According to r²SCAN+rVV10, Ta3SBr7 (No. 8) (temp. 600 K) has a median group velocity vg of the heat carriers in the most thermally resistive direction of 1.3 km/s and a median phonon lifetime (heat-carrying modes, minimum-κ direction) of 23 ps. At the r2SCAN level, Zr3ScSb2 (No. 107) (temp. 600 K) shows a median group velocity of heat-carrying phonons along the direction of highest thermal conductivity of 1.8 km/s and a median lifetime of heat-carrying phonons along the direction of highest thermal conductivity of 4.3 ps. According to r²SCAN+U, BaMnO2Br (Cmcm) (at 600 K) has a median group velocity vg of the heat carriers in the most thermally resistive direction of 1.3 km/s and a median phonon lifetime (heat-carrying modes, minimum-κ direction) of 5.5 ps. At the r2SCAN level, RuMgO4 (No. 13) (temp. 300 K) shows a median group velocity vg of the heat carriers in the most thermally resistive direction of 2.3 km/s and a median phonon lifetime (heat-carrying modes, minimum-κ direction) of 6.9 ps. According to r2SCAN, KMnP (P4/nmm) (at 300 K) has a median group velocity vg of the heat carriers in the most thermally resistive direction of 1.2 km/s and a median phonon lifetime (heat-carrying modes, minimum-κ direction) of 20 ps. At the r²SCAN+rVV10 level, SnMnS3 (No. 62) (temp. 300 K) shows a median group velocity vg of the heat carriers in the most thermally resistive direction of 1.6 km/s and a median phonon lifetime (heat-carrying modes, minimum-κ direction) of 17 ps. According to r2SCAN, PtMo (No. 51) (temp. 300 K) has a median group velocity vg of the heat carriers in the most thermally resistive direction of 1.7 km/s and a median phonon lifetime (heat-carrying modes, minimum-κ direction) of 16 ps. According to r²SCAN+rVV10, GdOBr (No. 129) (temp. 600 K) has a median group velocity vg of the heat carriers in the most thermally resistive direction of 0.86 km/s and a median phonon lifetime (heat-carrying modes, minimum-κ direction) of 3.7 ps. At the r²SCAN+U+rVV10 level, Mn3Cs4Cl10 (No. 139) (temp. 300 K) shows a median group velocity of heat-carrying phonons along the direction of highest thermal conductivity of 1.4 km/s and a median lifetime of heat-carrying phonons along the direction of highest thermal conductivity of 3.5 ps. At the r²SCAN+rVV10 level, BiBa3O3Cl3 (No. 62) (temp. 300 K) shows a median group velocity of heat-carrying phonons along the direction of highest thermal conductivity of 1.5 km/s and a median lifetime of heat-carrying phonons along the direction of highest thermal conductivity of 9.8 ps. According to r²SCAN+rVV10, Ba2ScAlTe5 (Cmc21) (at 600 K) has a median group velocity of heat-carrying phonons along the direction of highest thermal conductivity of 1.3 km/s and a median lifetime of heat-carrying phonons along the direction of highest thermal conductivity of 4.2 ps. At the r²SCAN+U level, hübnerite (WMnO4) (temp. 300 K) shows a median group velocity vg of the heat carriers in the most thermally resistive direction of 1.9 km/s and a median phonon lifetime (heat-carrying modes, minimum-κ direction) of 9.0 ps. At the r2SCAN level, LaBS3 (No. 11) (temp. 300 K) shows a median group velocity of heat-carrying phonons along the direction of highest thermal conductivity of 1.7 km/s and a median lifetime of heat-carrying phonons along the direction of highest thermal conductivity of 0.84 ps. At the r²SCAN+rVV10 level, YMnInSe3 (P21/m) (at 300 K) shows a median group velocity of heat-carrying phonons along the direction of highest thermal conductivity of 0.99 km/s and a median lifetime of heat-carrying phonons along the direction of highest thermal conductivity of 2.7 ps. According to r²SCAN+rVV10, CdKCl3 (No. 62) (temp. 300 K) has a median group velocity of heat-carrying phonons along the direction of highest thermal conductivity of 1.3 km/s and a median lifetime of heat-carrying phonons along the direction of highest thermal conductivity of 3.4 ps. At the r²SCAN+rVV10 level, CdTbCsSe3 (No. 63) (temp. 600 K) shows a median group velocity of heat-carrying phonons along the direction of highest thermal conductivity of 1.2 km/s and a median lifetime of heat-carrying phonons along the direction of highest thermal conductivity of 3.7 ps. According to r2SCAN, SnCrAuSe3 (No. 63) (temp. 300 K) has a median group velocity of heat-carrying phonons along the direction of highest thermal conductivity of 1.5 km/s and a median lifetime of heat-carrying phonons along the direction of highest thermal conductivity of 20 ps. According to r2SCAN, TiEuO3Cl (No. 12) (temp. 300 K) has a median group velocity of heat-carrying phonons along the direction of highest thermal conductivity of 2.1 km/s and a median lifetime of heat-carrying phonons along the direction of highest thermal conductivity of 5.1 ps. According to r²SCAN+rVV10, Mo2TeSe3 (P-6m2) (at 600 K) has a median group velocity of heat-carrying phonons along the direction of highest thermal conductivity of 2.2 km/s and a median lifetime of heat-carrying phonons along the direction of highest thermal conductivity of 14 ps. At the r²SCAN+U+rVV10 level, Co2(TeO3)Cl2 (P21/m) (at 300 K) shows a median group velocity vg of the heat carriers in the most thermally resistive direction of 1.4 km/s and a median phonon lifetime (heat-carrying modes, minimum-κ direction) of 12 ps. According to r2SCAN, CuNaC2 (No. 123) (temp. 300 K) has a median group velocity of heat-carrying phonons along the direction of highest thermal conductivity of 9.6 km/s. At the r2SCAN level, ThAgPO (P4/nmm) (at 300 K) (remark: These force constants put the top of the spectrum at 499 cm⁻¹, where frozen waves give 563, so the fit is doubtful) shows a median group velocity of heat-carrying phonons along the direction of highest thermal conductivity of 1.8 km/s and a median lifetime of heat-carrying phonons along the direction of highest thermal conductivity of 6.0 ps. At the r²SCAN+rVV10 level, AlYSe3 (No. 36) (temp. 600 K) shows a median group velocity of heat-carrying phonons along the direction of highest thermal conductivity of 1.8 km/s and a median lifetime of heat-carrying phonons along the direction of highest thermal conductivity of 8.5 ps. According to r²SCAN+U, NiAu2F8 (P21/c) (at 300 K) has a median group velocity of heat-carrying phonons along the direction of highest thermal conductivity of 1.3 km/s and a median lifetime of heat-carrying phonons along the direction of highest thermal conductivity of 8.5 ps. At the r²SCAN+rVV10 level, ZrBa2Te2S2 (No. 139) (temp. 300 K) shows a median group velocity of heat-carrying phonons along the direction of highest thermal conductivity of 1.9 km/s and a median lifetime of heat-carrying phonons along the direction of highest thermal conductivity of 5.9 ps. At the r²SCAN+rVV10 level, Sr2OI2 (No. 72) (temp. 300 K) shows a median group velocity vg of the heat carriers in the most thermally resistive direction of 1.1 km/s and a median phonon lifetime (heat-carrying modes, minimum-κ direction) of 5.1 ps. According to r²SCAN+rVV10, InS (R3m) (at 600 K) has a median group velocity of heat-carrying phonons along the direction of highest thermal conductivity of 1.6 km/s and a median lifetime of heat-carrying phonons along the direction of highest thermal conductivity of 15 ps. At the r²SCAN+rVV10 level, mitrofanovite Pt3Te4 (R-3m) (at 300 K) shows a median group velocity of heat-carrying phonons along the direction of highest thermal conductivity of 1.4 km/s and a median lifetime of heat-carrying phonons along the direction of highest thermal conductivity of 24 ps. At the r²SCAN+U level, Mn3Co2O8 (No. 31) (temp. 600 K) shows a median group velocity of heat-carrying phonons along the direction of highest thermal conductivity of 3.4 km/s and a median lifetime of heat-carrying phonons along the direction of highest thermal conductivity of 6.9 ps. At the r²SCAN+rVV10 level, KDyS2 (R-3m) (at 300 K) shows a median group velocity of heat-carrying phonons along the direction of highest thermal conductivity of 1.7 km/s and a median lifetime of heat-carrying phonons along the direction of highest thermal conductivity of 11 ps. According to r²SCAN+U+rVV10, NiCsI3 (No. 194) (temp. 300 K) has a median group velocity of heat-carrying phonons along the direction of highest thermal conductivity of 1.4 km/s and a median lifetime of heat-carrying phonons along the direction of highest thermal conductivity of 3.2 ps. At the r²SCAN+rVV10 level, Sr2Ca2Sb2O (I4/mmm) (at 600 K) shows a median group velocity vg of the heat carriers in the most thermally resistive direction of 1.7 km/s and a median phonon lifetime (heat-carrying modes, minimum-κ direction) of 8.0 ps.